BiGeK in P6_3mc by PBEsol → unit-cell volume (6 atoms) 200.5 Å³
GaNTi3 in Pm-3m by r2SCAN → volume of the conventional unit cell 68.53 Å³, number of atoms in the cell 5
ScSbSeTe2 in R3m by PBE+D3(BJ) → conventional cell volume (hexagonal axes, Z = 3) 416.1 Å³
ordered PbSe0.5Te0.5 in R-3m by PBEsol → cell volume (hexagonal axes) 369.8 Å³, number of atoms in the cell 12